Simulation summary

r²SCAN+U predicts that FeMnGdSrO6 in P21 has a cell volume per atom of 11.3 Å³ per atom.
r2SCAN meta-GGA gives SiTe2 in I-43m a cell volume per atom of 43.2 Å³ per atom.